HgCu2SiSeS3 (Cm, monoclinic)
functional: HSE06
magnetic moment: 0.00 μB/formula unit

lanthanum stannate pyrochlore
functional: HSEsol
magnetic moment: 0.00 μB/formula unit

copper tungsten molybdenum oxide (Cu2WMoO8) (P-1, triclinic)
functional: r2SCAN
magnetic moment per formula unit: 0.00 μB

RbAsH2 (Pmmn, orthorhombic)
functional: r²SCAN+rVV10
total magnetic moment: 0.00 μB/formula unit

Be2Cu2GeO5 (P21/m, monoclinic)
functional: r2SCAN
total magnetic moment: 0.00 μB per formula unit

yttrium aluminum oxide (Y5Al2O2) (Imma, orthorhombic)
functional: r2SCAN
total spin moment: 0.00 μB/formula unit

zinc tungsten nitride (Zn3WN4) (P-43m, cubic)
functional: HSE06
total spin moment: 0.00 μB/formula unit

Fe-Sn-Pb-Bi compound Fe12SnPbBi2 (P-6m2, hexagonal)
functional: r2SCAN
remark: another spin order may be lower
magnetic moment: 31.65 μB/formula unit

FeNiSi (F-43m)
functional: r2SCAN
net moment: 3.86 μB/formula unit

Ga15IrSi8Te8 (C2, monoclinic)
functional: r²SCAN+rVV10
magnetic moment per formula unit: 0.00 μB

monoclinic wolframite-type copper tungstate
functional: PBEsol
remark: not the ground state
magnetic moment per formula unit: 0.99 μB

lithium manganese vanadium oxide (Li2MnV3O8) (R3m, rhombohedral)
functional: PW91
remark: another spin order may be lower
magnetic moment per formula unit: 8.00 μB

scandium monosilicide (ScSi) (Pmmn, orthorhombic)
functional: r2SCAN
net magnetic moment: 0.00 μB/formula unit

nickel phosphide (Ni3P2) (I4/mmm, tetragonal)
functional: r2SCAN
total spin moment: 0.00 μB/formula unit

sodium gadolinium vanadium oxide (NaGdVO4) (Pbcm, orthorhombic)
functional: PBE+U
magnetic moment: 0.00 μB/formula unit

Nb7Fe4Ge2 (C2/m)
functional: r2SCAN
net magnetic moment: 0.00 μB/formula unit

Tl4V2O7·2H2O (P-1, triclinic)
functional: r²SCAN+rVV10
total magnetic moment per formula unit: 0.00 μB

lithium nickel oxide (Li2NiO2) (P-3m1, trigonal)
functional: r²SCANh
remark: the magnetic order is undecided
total spin moment per formula unit: 0.00 μB

TiFe3PtNi (Amm2)
functional: PBEsol
remark: doubtful; another spin order may be lower
total spin moment: 6.29 μB per formula unit

sodium manganese silver oxide (Na3Mn2Ag2O6) (P-31m, trigonal)
functional: PBE+U
total magnetic moment per formula unit: 0.00 μB

TaRu16Si15 (P4/mmm)
functional: r2SCAN
net magnetic moment: 0.00 μB per formula unit

Gd3BiTi4O14 (P21)
functional: r²SCAN+U
remark: the magnetic order is undecided
net moment per formula unit: 0.00 μB

Mo2V2S4TeSe3 (Pm, monoclinic)
functional: HSE06+D3(BJ)
remark: another spin order may be lower
net moment: 2.07 μB/formula unit

W2Re2S3Te5 (P3m1)
functional: r²SCAN+rVV10
remark: another spin order may be lower
magnetic moment per formula unit: 0.93 μB

Sr-Au compound Sr3Au8 (Immm, orthorhombic)
functional: MS2
magnetic moment: 0.00 μB per formula unit

manganese hexafluorotitanate (MnTiF6) (P-1, triclinic)
functional: HSE06
magnetic moment: 0.00 μB per formula unit

vanadium(II) phosphate (V3(PO4)2) (P21/c, monoclinic)
functional: r²SCAN+U
total magnetization per formula unit: 0.00 Bohr magnetons

lanthanum cobalt silicide (LaCoSi) (P4/nmm, tetragonal)
functional: r2SCAN
magnetic moment: 0.00 μB/formula unit

TlMoOCl4 (C2, monoclinic)
functional: r2SCAN
remark: another spin order may be lower
net magnetic moment: 1.00 μB/formula unit

cobalt nickel germanide (CoNi2Ge) (P4/mmm, tetragonal)
functional: MS-B86bl
remark: other calculations of this phase find no net moment
total magnetic moment: 1.17 μB per formula unit

zirconium tin molybdenum telluride (Zr2SnMoTe8) (P2/m, monoclinic)
functional: vdW-DF
remark: not the ground state
magnetic moment: 0.79 μB per formula unit

chromium disulfide (CrS2) (I-42d, tetragonal)
functional: rev-vdW-DF2
remark: doubtful: the cells may be in different spin or electronic states, so their differences needn't come from the stated change
total magnetization per formula unit: 1.98 Bohr magnetons